DFT results

Calculations on Mg4MnTe5 (I-4) with r²SCAN+rVV10 and HSE06 yield a vibrational frequency with the highest IR intensity of 242 1/cm, a band strength A of the most intense IR absorption of 640 km/mol, a total integrated IR intensity of 2366 km/mol and a highest LO frequency of the IR-active modes of 286 1/cm.
Calculations on In2GaF5 (C2/c) with r²SCAN+rVV10 and r²SCAN yield a vibrational frequency with the highest IR intensity of 533 1/cm, a band strength A of the most intense IR absorption of 481 km/mol, a total integrated IR intensity of 2646 km/mol and a highest LO frequency of the IR-active modes of 594 1/cm.